Computed values

C8H4O4Sn (C2) was studied in r2SCAN+rVV10, where its CB effective mass mn* within the layers equals 2.0 m_0, its electron density-of-states effective mass equals 4.6 m_0, its Nc at room temperature equals 2.5e+20 per cm³, its energy difference between the first and second conduction bands equals 0.11 eV, its hole effective mass mh* equals 6.1 m_0 and its intralayer hole effective mass equals 4.1 m_0.
Within r2SCAN+rVV10, Na2AgCeBr8 (P-1) is found to have a CB effective mass mn* within the layers of 26 m_0, an electron density-of-states effective mass of 10 m_0, a Nc at room temperature of 7.9e+20 per cm³, a CB1–CB2 separation within the CBM spin channel of 0.07 eV, a hole effective mass mh* of 9.7 m_0 and an intralayer hole effective mass of 7.0 m_0.
Within r2SCAN+rVV10, monoclinic CdNpCl6 (C2/m) is found to have a CB effective mass mn* within the layers of 25 m_0, an electron density-of-states effective mass of 15 m_0, a Nc at room temperature of 1.4e+21 per cm³, a CB1–CB2 separation within the CBM spin channel of 0.00 eV, a hole effective mass mh* of 21 m_0 and an intralayer hole effective mass of 20 m_0.
Within r2SCAN+U+rVV10, monoclinic titanium trichloride (C2/m) is found to have a CB effective mass mn* within the layers of 12 m_0, an electron density-of-states effective mass of 13 m_0, a Nc at room temperature of 1.2e+21 per cm³, a CB1–CB2 separation within the CBM spin channel of 0.00 eV, a hole effective mass mh* of 11 m_0 and an intralayer hole effective mass of 10 m_0.